First-principles data

With r²SCAN+rVV10, we obtain for Y3Ag3ZrSe8 (space group R-3m) an average electron effective mass of 1.10 m_e.
Calculations on TiTaAl2 (space group P4/mmm) with r²SCAN (remark: metallic, and in good metals electrons carry most of the heat) yield a B/G of 1.80, a speed of sound (longitudinal) of 5.91 km s⁻¹, a transverse sound velocity of 3.34 km s⁻¹, a Debye-averaged speed of sound of 3.71 km s⁻¹, a Debye temperature of 437 K and a minimum lattice thermal conductivity of 1.1 W/mK.